Simulation summary

Within rev-vdW-DF2, the magnesium tin oxide MgSn3O4 [P4mm] is found to have a volume of the conventional unit cell (Z = 1) of 143.4 Å³ and a volume per atom of 17.92 Å³.